compound	symmetry	case	functional	remark	calculated band gap [eV]
GaIn2B2As5	#8	-	PBEsol	doubtful: the gap is so narrow that the bands may be crossed or inverted	0.13
Al3BN2P2	#115	-	AM05	-	0.23
ZnBeWMoN4	#156	-	r2SCAN	-	0.61
Al3GaC2O2	#42	+0.8% uniaxial strain along [010]	PBEsol	-	1.01
ZrS2O8	#12	-	HSE06	-	5.17
MgZn5O6	C222	-0.8% biaxial strain in the (010) plane	HSE06+D3(BJ)	-	2.79
Y2Cu2O2TeS	P4mm	-	HSE06	-	1.92
silver diphosphide (AgP2)	#12	-	HSE06	-	0.00
Cu4Te3S	#25	-	HSE06	-	0.00
cobaltous chromate (CoCrO4)	#63	-	HSE06	-	2.60
Ba2ScBiO6	#148	-	HSE06	-	3.64
CaAg2Se2	#164	-	HSE06	-	1.52
Ca2SbAt	#166	-	r²SCAN+rVV10	-	1.52
PaOI	#166	-	r²SCAN+rVV10	-	0.29
C2H8N10O4	#14	-	HSE06	-	4.77
Ca2Au2Ag2Si3Ge	#5	-	HSE06	-	0.00